Li5Pd4As (P4/m); r²SCAN; total spin moment per formula unit: 0.00 μB
BaLa4PtSi4 (Cmcm, no. 63); r²SCAN; total spin moment per formula unit: 0.00 μB